* CdZnSbAs in Pca2_1: phonons at Γ and the response to a field (r2SCAN) AMSET input static dielectric constant ε0 28.9, effective polar optical phonon energy ħω_po 15 meV